Within r2SCAN+rVV10, CsAlSb4Si2Se12 in P-42c is found to have a cell volume per atom of 29 A^3/atom.
Within DFT-r2SCAN, NaHf4Nb6Sn4C8 in P2/m, monoclinic is found to have a shear modulus G of 51 GPa and a Young's modulus of 130 GPa.
The (010) surface of Y2Sc3Rh2 in C2/m, monoclinic (top layer Y2Sc3Rh2, then Y2Sc3Rh2) was studied in DFT-r2SCAN, where its work function equals 3.1 eV.
The point defect Te_Al in InAlTe3 in Cc, monoclinic (under the most favorable growth conditions for the defect) was studied in r2SCAN+rVV10 with HSE06 band edges (remark: further charges may be stable), where its formation energy for E_F in the middle of the band gap equals 1.17 eV.
Within RPA@r2SCAN, Be4Se3O in P-43m, cubic is found to have a formation energy from the elements of -1.3 eV per atom.
P63/mmc Ti2GaC(0001) on C2/c Pd5B2(100) was studied in r2SCAN+rVV10, where its interface separation energy equals 4.47 J m-2, its shortest interatomic distance across the interface equals 2.50 Å and its work function difference (Ti2GaC minus Pd5B2) equals -0.08 eV.
Within DFT-r2SCAN, Ba3Fe2Sn7 in Cmmm, orthorhombic is found to have a N(E_F) with SOC of 0.53 per eV per atom.
Within r2SCAN+U, FePtO2 in R-3m, rhombohedral is found to have a Bader partial charge averaged over Fe sites of 1.89 e, a Bader partial charge averaged over Pt sites of 0.48 e and a Bader partial charge averaged over O sites of -1.18 e.
Pd2Se3 in R-3c, rhombohedral was studied in DFT-r2SCAN, where its reflectivity at 450 nm equals 63 %, its reflectivity at 550 nm equals 60 %, its reflectivity at 633 nm equals 56 % and its reflectivity at 650 nm equals 55 %.
Within AM05+U, the neutral point defect v_Na in post-perovskite NaZnF3 (cell size N_atoms = 30) (remark: doubtful) is found to have a net spin magnetisation per cell of 0.981 Bohr magnetons.
C12H16FNO4 in P-1 was studied in r2SCAN+rVV10, where its average electron effective mass equals 13.00 m_0.
K2Ca4USi4O16 in P-1, triclinic was studied in DFT-r2SCAN, where its shear modulus G equals 38.5 GPa, its Young's modulus equals 98.9 GPa, its Poisson's ratio (μ) equals 0.28, its density equals 3.59 g cm⁻³, its inverse volume compressibility equals 75.7 GPa and its universal anisotropic index equals 1.0.